First-principles data

B2GaPbY6 (space group P4/mmm)
functional: PET-OMAD-S (machine-learned potential)
cell volume V (Z = 1): 242.9 Å³